DFT results

Task: estimate the DFT (r2SCAN) result for PdLaKO3 (C2/m, monoclinic).
Answer: electron density of states mass 2.0 m_e, effective density of conduction states at 300 K 6.9e+19 per cm³, distance to the next conduction band 0.12 eV, hole mass 3.4 m_e, hole density of states mass 7.2 m_e and effective density of valence states at 300 K 4.9e+20 per cm³

Task: estimate the DFT (r2SCAN) result for TiUNa2Se4 (P2/m, monoclinic).
Answer: electron density of states mass 2.5 m_e, effective density of conduction states at 300 K 1e+20 per cm³, distance to the next conduction band of its spin 0.17 eV, distance to the conduction bottom of the other spin 0.55 eV, hole mass 3.1 m_e and hole density of states mass 7.7 m_e

Task: estimate the r2SCAN+U result for Na4CoPd3O8 (C2/m).
Answer: electron density of states mass 0.64 m_e, effective density of conduction states at 300 K 1.3e+19 per cm³, distance to the next conduction band of its spin 0.75 eV, distance to the conduction bottom of the other spin 0.59 eV, hole mass 2.6 m_e and hole density of states mass 2.4 m_e

Task: estimate the r2SCAN+U result for MoCsF4 (P2_1/c, monoclinic).
Answer: electron density of states mass 2.5 m_e, effective density of conduction states at 300 K 9.8e+19 per cm³, distance to the next conduction band of its spin 0.60 eV, hole mass 43 m_e, hole density of states mass 30 m_e and effective density of valence states at 300 K 4.1e+21 per cm³

Q: What does DFT (r2SCAN) give for W2LuKO8 (C2/c, monoclinic)?
A: The electron density of states mass is 6.2 m_e, the effective density of conduction states at 300 K is 3.8e+20 per cm³, the distance to the next conduction band is 0.14 eV, the hole mass is 6.3 m_e, the hole density of states mass is 12 m_e and the effective density of valence states at 300 K is 1.1e+21 per cm³.

Task: estimate the DFT (r2SCAN) result for BiTeO4 (Cc, monoclinic).
Answer: electron density of states mass 1.2 m_e, effective density of conduction states at 300 K 3.1e+19 per cm³, distance to the next conduction band 0.16 eV, hole mass 1.7 m_e, hole density of states mass 4.3 m_e and effective density of valence states at 300 K 2.2e+20 per cm³

Q: What does DFT (r2SCAN) give for Gd2C3N6 (R-3c, rhombohedral)?
A: The electron density of states mass is 43 m_e, the effective density of conduction states at 300 K is 7.1e+21 per cm³, the distance to the next conduction band of its spin is 0.00 eV, the hole mass is 3.1 m_e, the hole density of states mass is 9.4 m_e and the effective density of valence states at 300 K is 7.2e+20 per cm³.

Task: estimate the r2SCAN+rVV10 result for C26H6F4N4S4 (P-1, triclinic).
Answer: electron density of states mass 4.6 m_e, effective density of conduction states at 300 K 2.5e+20 per cm³, distance to the next conduction band 2.10 eV, hole mass 9.3 m_e, hole density of states mass 7.0 m_e and effective density of valence states at 300 K 4.6e+20 per cm³

Task: estimate the DFT (r2SCAN) result for BaCeW2N6 (Amm2).
Answer: electron density of states mass 0.56 m_e, effective density of conduction states at 300 K 1.1e+19 per cm³, distance to the next conduction band 0.62 eV, hole mass 1.6 m_e, hole density of states mass 1.6 m_e and effective density of valence states at 300 K 5.3e+19 per cm³

Task: estimate the DFT (r2SCAN) result for LaYP2O8 (P-3m1, trigonal).
Answer: electron density of states mass 4.8 m_e, effective density of conduction states at 300 K 2.6e+20 per cm³, distance to the next conduction band 0.06 eV, hole mass 2.7 m_e, hole density of states mass 3.9 m_e and effective density of valence states at 300 K 1.9e+20 per cm³

Task: estimate the r2SCAN+rVV10 result for GdRbSe2 (P6_3/mmc, hexagonal).
Answer: electron density of states mass 1.1 m_e, effective density of conduction states at 300 K 2.8e+19 per cm³, distance to the next conduction band of its spin 0.00 eV, hole mass 0.99 m_e, hole density of states mass 2.9 m_e and effective density of valence states at 300 K 1.2e+20 per cm³

Task: estimate the r2SCAN+rVV10 result for C9H15NO3 (P21).
Answer: electron density of states mass 13 m_e, effective density of conduction states at 300 K 1.2e+21 per cm³, distance to the next conduction band 0.00 eV, hole mass 22 m_e, hole density of states mass 19 m_e and effective density of valence states at 300 K 2e+21 per cm³

Task: estimate the r2SCAN+rVV10 result for TlAsBr4 (C2/c).
Answer: electron density of states mass 1.4 m_e, effective density of conduction states at 300 K 4e+19 per cm³, distance to the next conduction band 0.07 eV, hole mass 0.61 m_e, hole density of states mass 1.6 m_e and effective density of valence states at 300 K 5.2e+19 per cm³

Q: What does DFT (r2SCAN) give for WLaN3 (R3m, rhombohedral)?
A: The electron density of states mass is 2.1 m_e, the effective density of conduction states at 300 K is 7.4e+19 per cm³, the distance to the next conduction band is 0.24 eV, the hole mass is 0.79 m_e, the hole density of states mass is 0.80 m_e and the effective density of valence states at 300 K is 1.8e+19 per cm³.

Task: estimate the r2SCAN+rVV10 result for MgSrBaP2 (Cmc2_1, orthorhombic).
Answer: electron density of states mass 0.49 m_e, effective density of conduction states at 300 K 8.7e+18 per cm³, distance to the next conduction band 0.93 eV, hole mass 0.80 m_e, hole density of states mass 1.1 m_e and effective density of valence states at 300 K 2.9e+19 per cm³

Q: What does r2SCAN+rVV10 give for CdLiRbS2 (C2/m, monoclinic)?
A: The electron density of states mass is 0.30 m_e, the effective density of conduction states at 300 K is 4.2e+18 per cm³, the distance to the next conduction band is 1.42 eV, the hole mass is 1.3 m_e, the hole density of states mass is 2.6 m_e and the effective density of valence states at 300 K is 1e+20 per cm³.